CaAl2O4 (P21/m), +0.8% biaxial strain in the (001) plane by DSH -> calculated Eg 8.7 eV
LaSc26Bi13 (P4mm) by r2SCAN+rVV10 -> V/N 25 Å3/atom
ordered InAs0.25P0.75 (P-43m) by r2SCAN+rVV10 -> In 5s orbital occupancy per atom 1.0, In 5s-band center vs. VBM (occupied states) -6.00 eV, In 5p orbital occupancy per atom 1.7, As 4s orbital occupancy per atom 1.5, As 4s-band center vs. VBM (occupied states) -10.52 eV, As 4p orbital occupancy per atom 3.8
cubic RhSi (111) on top of TiO2 (110) (P42/mnm) by r2SCAN+rVV10 -> smallest cross-interface atomic separation 1.71 angstrom, interface dipole potential step ΔV -0.130 eV
low quartz (silicon(IV) oxide), Cu interstitial next to a Ga-on-Si substitution by r²SCAN -> binding energy (positive = bound) for Ga_Si^{0} + Cu_i^{+1} → (Ga_Si-Cu_i)^{+1} 2.53 eV, binding energy (positive = bound) for Ga_Si^{-1} + Cu_i^{+1} → (Ga_Si-Cu_i)^{0} 1.43 eV
LaGaP (C2/m) by r2SCAN+rVV10 -> enthalpy of formation -1.1 eV per atom
MgAuIn (P-62m) by r²SCAN -> magnetic moment 0.0 Bohr magnetons per atom
Mn4Fe2Ga3 (P-3m1) by r²SCAN -> Im ε_inter at ħω = 0.5 eV 28, Im ε_inter at ħω = 0.75 eV 22, Im ε_inter at ħω = 1 eV 20, Im ε_inter at ħω = 1.25 eV 18, Im ε_inter at ħω = 1.5 eV 18, Im ε_inter at ħω = 2 eV 16